Simulation summary

HSE06 with spin–orbit coupling run on cesium chlorate [R3m], holes finished: Seebeck coefficient at 300 K (doping 1e+18 per cm³) = 665 μV/K, Seebeck coefficient at 300 K (doping 1e+19 per cm³) = 467 μV/K, Seebeck coefficient at 300 K (doping 1e+20 per cm³) = 273 μV/K, Seebeck coefficient at 300 K (doping 1e+21 per cm³) = 107 μV/K
HSE06 run on (010)-oriented aluminum niobate surface [P2₁2₁2], 9.9 Å film finished: surface ionization energy = 7.65 eV
r2SCAN run on potassium nitrite [P2₁/c] finished: mean phonon frequency (K) = 118 cm-1, mean phonon frequency (N) = 620 cm-1, mean phonon frequency (O) = 388 cm-1
r2SCAN+rVV10 run on Na₂CePa₂Se₆ [C2/m] finished: energy above hull = 73 meV/atom, cohesive energy = 4.98 eV/atom, density = 5.87 g/cm³, formation energy with spin-orbit coupling = -1.656 eV/atom
HSE06 with spin–orbit coupling run on Bi₃AsSe₃ [P2₁/m], holes finished: highest power factor over relaxation time (with a coefficient of at least 100 microvolt per K, 300 K) = 6.6 ×10¹⁰ W/(m K² s), highest power factor over relaxation time (with a coefficient of at least 100 microvolt per K, 600 K) = 27 ×10¹⁰ W/(m K² s)
r2SCAN run on Sr₆Ag₃Ge₅ [Cm] finished: electrons per atom (filled shells, Ag 4d) = 9.9, band centre from the Fermi level (filled shells, Ag 4d) = -4.88 eV, electrons per atom (filled shells, Ge 4s) = 1.6, band centre from the Fermi level (filled shells, Ge 4s) = -8.09 eV, electrons per atom (filled shells, Ge 4p) = 3.7, band centre from the Fermi level (filled shells, Ge 4p) = -1.86 eV
r2SCAN run on Hf₄CoN₂ [Cmcm] finished: density = 13.20 g/cm³, energy above competing phases = -3 meV/atom, cohesive energy = 6.95 eV/atom, states at Fermi level = 0.37 per eV per atom
r2SCAN+rVV10 run on Bi₂Se₃(0001) covered by TaO₂(110) (remark: this method failed a lab check: work of separation) finished: work of separation = 0.79 J/m²
r2SCAN run on NaLi2YAs2 [P-3m1] finished: mean electron mass = 0.50 electron masses
r2SCAN run on galenobismutite (PbBi₂S₄) (remark: it relaxed far from the starting structure) finished: energy of formation = -0.50 eV per atom
r2SCAN+U run on Ba₂MoF₈ [C2/m] finished: density = 4.31 g/cm³
r2SCAN run on MoCoZn₂ [P4mm] finished: energy of formation = 0.01 eV per atom
r2SCAN run on Sc₃Cu₂Ga₇ [R3̄m] finished: field gradient Vzz (Cu) = 0.04 ×10²¹ V/m², field gradient's asymmetry (Cu) = 0.00, quadrupole coupling size (Cu) = 0.230 MHz, highest NQR line (Cu) = 0.115 MHz
HSE06 run on sodium metasilicate [Cmc2₁] finished: calculated band gap = 5.81 eV
r2SCAN with spin–orbit coupling run on NbV₂Ga₄ [I4/mmm] finished: magnetic anisotropy constant = -0.21 MJ/m³, magnetic anisotropy energy = -0.069 meV per magnetic atom
r2SCAN run on MoNiRhPt [I4̄m2] (remark: metallic, and in good metals electrons carry most of the heat) finished: bulk over shear modulus = 2.23, longitudinal sound speed = 5.73 km/s, transverse sound speed = 3.04 km/s, mean sound speed = 3.39 km/s, Debye temperature = 422 K, minimum lattice thermal conductivity = 1.1 W/(m K)
r2SCAN+rVV10 run on RbKCuCl4 [P21/m] finished: energy above hull = 50 meV/atom, cohesive energy = 3.23 eV/atom, density = 2.86 g/cm³
r2SCAN+rVV10 run on C₁₂H₈N₂O₄S₃ [P1̄] finished: energy of formation = -0.03 eV per atom
r2SCAN+U run on Cr2SiO6 [Pnnm] finished: states at the Fermi level = 0.067 per eV per atom
r2SCAN run on LaMgB3O7 [Cmme] finished: nearest neighbours (B–O) = 1.40 Å, nearest neighbours (Mg–O) = 1.97 Å, nearest neighbours (La–O) = 2.50 Å
r2SCAN with HSE06 band edges run on crystalline Zn deposited on Al₂O₃ (remark: a learned potential made the glass; doubtful) finished: hole barrier = 4.293 eV
r2SCAN run on LaPt₆B₂ [P6/mmm] finished: states at the Fermi level per eV per atom of its element (La 5d) = 0.29, states at the Fermi level per eV per atom of its element (La 4f) = 0.030, states at the Fermi level per eV per atom of its element (Pt 5d) = 0.23, states at the Fermi level per eV per atom of its element (B 2p) = 0.18
PET-OMat-S (machine-learned potential) run on CaRh₂GaGe [I4mm] finished: energy of formation = -0.75 eV per atom
r2SCAN+rVV10 run on CsAuCl₃(001) covered by Nb₃B₄(001) finished: shortest distance across = 2.31 Å, interface dipole = -0.0663 eV
r2SCAN run on (001)-oriented Pd₃Se surface [Cmcm], terminated by Pd₂Se over Pd and, on the other side, terminated by Pd over Pd₂Se finished: mean surface energy = 0.88 J/m², mean tensile surface stress averaged over directions = 1.0 N/m
r2SCAN run on La2YRhAl3Si2 [Amm2] finished: nearest neighbours (Rh–Al) = 2.68 Å, nearest neighbours (Al–Si) = 2.71 Å, nearest neighbours (Y–Rh) = 2.88 Å, nearest neighbours (La–Rh) = 2.98 Å
r2SCAN+rVV10 run on CdAl₄As₄S [R3m] finished: volume = 23.1 Å³ per atom
WC run on Rb3KTe2 [P-4m2] finished: energy of formation = -0.99 eV per atom
r2SCAN+U run on CsFeO2 [Ima2], (011) surface (remark: may be polar) finished: surface energy = 0.77 J/m²
r2SCAN run on two-layer pseudowollastonite (CaSiO3) [C2/c], Cu substituting for Ca (site 2 of 2), 1 in 6 finished: lattice constant a = 11.85 Å, lattice constant b = 6.819 Å, lattice constant c = 10.48 Å, change in volume per atom = -0.598 %
r2SCAN run on tricalcium disilicate [Ima2] finished: electron density of states mass = 0.52 m_e, effective density of conduction states at 300 K = 9.5e+18 per cm³, distance to the next conduction band = 1.04 eV, hole mass = 9.7 m_e, hole density of states mass = 10 m_e, effective density of valence states at 300 K = 8.1e+20 per cm³
r2SCAN+rVV10 run on TlHgBr2F [P21/m] finished: calculated least direct gap = 2.59 eV, calculated band gap with spin-orbit coupling = 2.37 eV